Computed values

DFT-PBEsol gives Cu3 Te4 Ti1 (space group P4̄3m) a volume of 24 Å3/atom. DFT-r2SCAN gives HgCr2S4 (space group Fd-3m) an E_f of -0.9 eV/atom. r2SCAN+rVV10 with HSE06 band edges predicts that a S monovacancy in ordered Mg₀.₂Cd₀.₈S (space group R3m) (at (0, 0, 0.15), Wyckoff 3a) has a (2+/0) thermodynamic transition level above the valence band edge of 1.03 eV and a (2+/0) thermodynamic transition level below the conduction band edge of 1.36 eV. DFT-r2SCAN gives Al5 La1 Pt1 (space group P4/mmm) an elastic constant C11 of 195 GPa, an elastic constant C12 of 38.9 GPa, an elastic constant C13 of 39.1 GPa, an elastic constant C33 of 201 GPa, an elastic constant C44 of 53.4 GPa and an elastic constant C66 of 51.3 GPa. r2SCAN+rVV10 shifted to the HSE06 gap gives ordered Ba₀.₅Ca₀.₅Se (space group P6₃/mmc) an ordinary refractive index at 589 nm of 2.34 and an index of refraction for c-polarized light (589 nm) of 2.43. DFT-r2SCAN predicts that Ir1 Sn1 Sr1 Zn1 (space group R3m) has a main component Vzz of the EFG tensor at Sr of -7.58 ×10²¹ V/m², an EFG asymmetry parameter η at the Sr site of 0.00, a Sr quadrupolar coupling constant CQ (absolute value) of 55.9 MHz, a highest Sr NQR frequency of 9.31 MHz, a main component Vzz of the EFG tensor at Zn of 10.9 ×10²¹ V/m² and an EFG asymmetry parameter η at the Zn site of 0.00. DFT-r2SCAN gives Ba4LaPt3O12 (space group C2/m) a Ba 5p electron count per atom (filled states) of 5.9, an occupied Ba 5p band center relative to the Fermi level of -11.66 eV, a La 5d electron count per atom (filled states) of 1.4, an occupied La 5d band center relative to the Fermi level of -3.06 eV, a La 4f electron count per atom (filled states) of 0.3 and an occupied La 4f band center relative to the Fermi level of -1.93 eV. DFT-r2SCAN predicts that Al1 Be3 H9 (space group Cc) has a closest Be–H contact distance of 1.41 Å and a closest Al–H contact distance of 1.69 Å. r2SCAN+U+rVV10 predicts that Br9 Te1 W1 (space group P2₁/m) has an incompressibility of 12 GPa. DFT-r2SCAN gives Cr5 Ti4 V3 (space group Amm2) a Ti 3d electron count per atom (filled states) of 2.8, an occupied Ti 3d band center relative to the Fermi level of -1.10 eV, a V 3d electron count per atom (filled states) of 4.0, an occupied V 3d band center relative to the Fermi level of -1.33 eV, a Cr 3d electron count per atom (filled states) of 5.3 and an occupied Cr 3d band center relative to the Fermi level of -1.53 eV. DFT-r2SCAN predicts that ordered Ba₀.₈Sr₀.₂SnO₃ (space group P4/mmm) has an E_f of -2.5 eV/atom. r2SCAN+rVV10 gives the (100) surface of RuPS (space group P21/c) an E_surf of 1.1 J m-2. PBEsol, with HSE06's band energies predicts that Be1 P2 Si1 (space group I4̄2d) (carriers: electrons) has a μn from full matrix elements, maximum over axes of 560 cm²/Vs, a μe ⊥ c (tetragonal, trigonal or hexagonal) of 550 cm²/Vs, a c-axis electron mobility (tetragonal, trigonal or hexagonal) of 560 cm²/Vs, an electron mobility weighted by the density-of-states effective mass to the power 3/2 of 470 cm²/Vs, an electron momentum scattering time of 110 fs and a thermopower magnitude at an electron density of 10¹⁸ cm⁻³ from the same model of 440 μV/K. DFT-r2SCAN gives F9 Li1 Rb3 Tl2 (space group P3̄m1) an orbital-resolved DOS at EF for Tl 6s (eV⁻¹ per Tl atom) of 0.41, an orbital-resolved DOS at EF for Tl 6p (eV⁻¹ per Tl atom) of 0.017 and an orbital-resolved DOS at EF for F 2p (eV⁻¹ per F atom) of 0.060. DFT-r2SCAN predicts that Co1 P1 Te1 Zr2 (space group P6₃/mmc) has a magnitude of ms(Co) with SOC of 0.53 μB. DFT-r2SCAN gives the (100) facet of O2 Ru1 (space group P4₂/mnm) (O-terminated, with Ru beneath) a tensile surface stress τ averaged over in-plane directions of 1.3 N/m. DFT-r2SCAN predicts that Ga1 Pt1 V2 (space group P4/mmm) has an elastic constant C11 of 183 GPa, an elastic constant C12 of 175 GPa, an elastic constant C13 of 128 GPa, an elastic constant C33 of 267 GPa, an elastic constant C44 of 102 GPa and an elastic constant C66 of 106 GPa. r2SCAN+rVV10 predicts that C8H13ClN4O3 (space group C2) has an incompressibility of 24 GPa. r2SCAN+rVV10 gives Si-Al-B-Sr-O-N glass (cation ratio Si:Al:B:Sr = 58:15:14:13, N/(N+O) = 0.58) (remark: a learned potential made the glass) an average Born dynamical charge of aluminum of 2.71 e, an average Born dynamical charge of boron of 1.94 e, an average Born dynamical charge of nitrogen of -2.25 e, an average Born dynamical charge of oxygen of -1.92 e, an average Born dynamical charge of silicon of 3.12 e and an average Born dynamical charge of strontium of 2.52 e. DFT-r2SCAN predicts that As1 P2 Sc6 Te3 (space group C2/m) has a Re(ε) at 633 nm of 6.3 and an imaginary part of the dielectric constant at a wavelength of 633 nm of 9.4. DFT-PBEsol predicts that C1 Hf1 Nb1 Sn1 (space group P6̄m2) has a lowest zone-center optical phonon frequency (negative if imaginary) of 60.25 cm⁻¹, a 300 K lattice-scattering resistivity in the basal plane of 25.69 micro-ohm cm, an e-ph resistivity at 300 K (I ∥ c) of 79.03 micro-ohm cm, a total EPC strength λ of 0.747 and a mean free path le of conduction electrons at 300 K of 4.502 nm. r2SCAN+rVV10 predicts that EuOs4Sb12 (space group Im-3) has a slope of ln(magnetic moment) vs. ln(volume) of 0.64 and a bulk modulus B of 111 GPa. r2SCAN+U predicts that Sr2NiF6 (space group P42/mnm) has a calculated density of 3.96 g/cm^3. r2SCAN+rVV10 predicts that tetragonal BaO₂(001) grown on orthorhombic AlInN₂(010) [wurtzite (10-10)], fit 3 has a work per unit area to separate the interface into two free surfaces of 0.760 J m-2, a shortest interatomic distance across the interface of 2.29 Å and an interface dipole potential step ΔV of -1.08 eV. DFT-r2SCAN gives Co1 Pt1 Ti1 (space group Cmcm) an E_f of -0.6 eV/atom. r2SCAN with HSE06 band edges predicts that a native Ga interstitial in Cr2 Ga1 O8 Rb1 (space group C2/m) (chemical potentials set by the host's decomposition products) has a defect formation energy at mid-gap of 3.05 eV. r2SCAN+rVV10 predicts that the monoclinic tungsten trioxide-type WO₃(010)/CuAu(101) interface has an interfacial distance of 1.42 Å. DFT-r2SCAN predicts that Ho1 Mn2 Si2 (space group I4/mmm) has a λ_dip (reflectance) of 510 nm and a reflectance at the dip minimum of 44 %. LAK predicts that N1 Nb1 Ta1 (space group P4/nmm) has a calculated bandgap energy of 0.0 eV. r2SCAN+rVV10 predicts that Br4 Cd1 Sn1 (space group C2/m) has a hole eff. mass (5° from ab-plane normal) of 0.51 m_0, a b-axis hole effective mass of 1.3 m_0 and a mh at 5° to [100] of 1.7 m_0. DFT-PBEsol gives Ir3 Sn1 (space group Pm3̄m) a volume of 15 Å3/atom. PBEsol+DMFT predicts that double perovskite LiLa₂RuO₆ (under uniaxial strain of +2% in the [100] direction) has a maximum dynamically screened moment of a d shell in the paramagnetic state of 2.331 μB and a largest unscreened (instantaneous) d-shell local moment of 2.652 μB.